At the PET-OMat-S (machine-learned potential) level, Mn<sub>2</sub>CoPdNi<sub>12</sub> (#139) shows a conventional cell volume of 363.6 Å³, a number of formula units Z of 2 and a volume per atom of 11.36 Å³.
According to PBEsol, Sc4YN5 (R-3m) has a conventional cell volume (hexagonal axes, 30 atoms) of 353.7 Å³.
According to r2SCAN+rVV10, KNa<sub>3</sub>Sr<sub>2</sub>SnAs<sub>4</sub> (#185) has a conventional cell volume (66 atoms) of 1909 Å³.
At the MACE-MPA-0 (machine-learned potential) level, BaCdSnH2 (P3m1) shows a conventional cell volume of 105.5 Å³, a number of atoms in the cell of 5 and a volume per atom of 21.10 Å³.
According to r2SCAN+U, Sr<sub>2</sub>Y<sub>4</sub>Cu<sub>2</sub>Fe<sub>2</sub>O<sub>13</sub> (#15) has a conventional cell volume (92 atoms) of 1174 Å³ and a volume per atom of 12.76 Å³.
At the PBE level, CaNi<sub>4</sub>Al<sub>8</sub> (#139) shows a conventional cell volume (26 atoms) of 377.3 Å³.
At the HSE06 level, Zn<sub>2</sub>Ti<sub>3</sub>O<sub>8</sub> (#186) shows a conventional cell volume of 283.9 Å³ and a number of atoms in the cell of 26.
According to PBEsol, Nb<sub>2</sub>TiVS<sub>8</sub> (#8) has a conventional cell volume (24 atoms) of 496.3 Å³.
According to r²SCAN, pyrochlore-type PbTcO<sub>3</sub> has a conventional cell volume (Z = 16) of 1115 Å³ and a volume per atom of 13.94 Å³.
At the r2SCAN+D4 level, NaAlGe (#129) shows a conventional cell volume of 125.1 Å³ and a number of formula units Z of 2.
At the PBEsol level, Ba<sub>2</sub>LaAgF<sub>8</sub> (#139) shows a conventional cell volume of 421.5 Å³, a number of formula units Z of 2 and a volume per atom of 17.56 Å³.
At the LDA level, InAlPSb (#156) shows a conventional cell volume of 105.3 Å³, a number of atoms in the cell of 4 and a volume per atom of 26.31 Å³.
According to r2SCAN+rVV10, Cu3TiS4 (I-42m) has a conventional cell volume (16 atoms) of 291.0 Å³.
According to PBE, LaSbTe (#129) has a conventional cell volume (6 atoms) of 188.7 Å³.
At the r²SCAN level, Hf2Nb3Ge4 (Pnma) shows a conventional cell volume (Z = 4) of 623.2 Å³.
At the HSE06 level, Ca<sub>2</sub>ZnO<sub>3</sub> (#71) shows a conventional cell volume (12 atoms) of 148.7 Å³ and a volume per atom of 12.39 Å³.
According to PBEsol, HfNbLiCuSn<sub>4</sub> (#25) has a conventional cell volume (Z = 1) of 151.7 Å³.
According to r²SCAN, Fe<sub>3</sub>Ni<sub>2</sub>Pt<sub>4</sub> (#12) has a conventional cell volume (Z = 2) of 241.2 Å³.
At the LDA level, Na<sub>2</sub>SiN<sub>2</sub> (#12) shows a conventional cell volume of 144.8 Å³ and a number of formula units Z of 2.
At the r2SCAN+rVV10 level, CmBr<sub>4</sub> (#2) shows a conventional cell volume of 326.6 Å³, a number of atoms in the cell of 10 and a volume per atom of 32.66 Å³.
According to r²SCAN, Au<sub>3</sub>Ti<sub>10</sub>N<sub>9</sub> (#166) has a conventional cell volume (hexagonal axes) of 720.7 Å³ and a number of formula units Z of 3.
At the r2SCAN+rVV10 level, CsKSn2Sb2 (P3m1) shows a conventional cell volume of 229.7 Å³ and a number of atoms in the cell of 6.
According to HSE06, AgAuGaAlTe<sub>4</sub> (#82) has a conventional cell volume of 486.4 Å³, a number of atoms in the cell of 16 and a volume per atom of 30.40 Å³.
At the PBEsol level, PbSnSTe (#10) shows a conventional cell volume of 224.7 Å³ and a number of atoms in the cell of 8.
At the PBE level, LaGe<sub>2</sub> (#164) shows a conventional cell volume (3 atoms) of 73.08 Å³.
According to r²SCAN, V<sub>5</sub>Si<sub>14</sub> (#5) has a conventional cell volume (38 atoms) of 527.4 Å³ and a volume per atom of 13.88 Å³.
At the r²SCAN level, MnSiAsSe (I4/m) shows a conventional cell volume of 830.7 Å³ and a number of atoms in the cell of 32.
At the PBEsol level, Ni<sub>3</sub>Ga (#139) shows a conventional cell volume (8 atoms) of 88.52 Å³.
According to PET-OMAD-S (machine-learned potential), In<sub>3</sub>SbSe<sub>2</sub> (#69) has a conventional cell volume of 610.3 Å³ and a number of formula units Z of 4.
According to vdW-DF2, CsYHgSe<sub>3</sub> (#63) has a conventional cell volume (24 atoms) of 832.6 Å³ and a volume per atom of 34.69 Å³.
At the HSE06 level, GeSi<sub>5</sub>C<sub>5</sub>Sn (#156) shows a conventional cell volume of 150.1 Å³ and a number of atoms in the cell of 12.
According to r²SCAN, YSi<sub>5</sub> (#1) has a conventional cell volume (54 atoms) of 1112 Å³ and a volume per atom of 20.59 Å³.